Computed values

Compound	Symmetry	Functional	Remark	Total magnetic moment [μB/formula unit]
MnTaSe2Te2	P-6m2, No. 187	DFT-LDA	not the ground state	2.66
SrSiAs2	I-42d	r2SCANh	-	0.00
Ni2O(PO4)	Pnma, No. 62	r2SCAN meta-GGA	the magnetic order is undecided	1.00
K5AuO2I2	Pbam, No. 55	r2SCAN+rVV10	-	0.00